Yb4SiSe3 (P2/c) was studied in r²SCAN (remark: doubtful), where its energy relative to the I4/mmm order equals 1.454 meV/atom.